Simulation summary

Compound, Case, Functional, Minimum surface energy among terminations of the (201) plane [J/m^2]
hexagonal ScRuSi, face: (2 0 1), r²SCAN+rVV10, 2.26